Computed values

compound, symmetry, system, functional, remark, result
double perovskite Ca₂CrTaO₆, -, at T = 300 K, r2SCAN+U, -, frequency below which phonons contribute 50% of κL 72 cm⁻¹; frequency below which phonons contribute 90% of κL 210 cm⁻¹
CaAu₃Ga, "Pa-3, cubic", -, r²SCAN, -, intensity reflection coefficient at 450 nm 59 %; intensity reflection coefficient at 550 nm 68 %; intensity reflection coefficient at 633 nm 68 %; intensity reflection coefficient at 650 nm 68 %
Y₂Rh₅AgB₂, "P4/mbm, tetragonal", -, r²SCAN, -, hyperbolic bandwidth 0.00 eV; mean interband ε″ (800–2500 nm) 28
glassy Zr₆₇N₃₃, -, -, r²SCAN, a learned potential made the glass; some cells are partly ordered; this method failed its lab check, κ_total(100 K) 1.45 W/m-K; κ_total(150 K) 2.05 W/m-K; κ_total(200 K) 2.61 W/m-K; κ_total(250 K) 3.15 W/m-K; κ_total(400 K) 4.74 W/m-K; κ_total(500 K) 5.79 W/m-K